Crystal & Symmetry & Method & Result \\
\hline
gamma-indium monoselenide & - & PBE+D4 & unit cell volume (hexagonal axes, 12 atoms) 353.6 Å³ \\
Mg$_2$LuLa & Fm$\bar{3}$m & DFT (r2SCAN) & unit cell volume 456.5 Å³; number of atoms in the cell 16; volume per atom 28.53 Å³ \\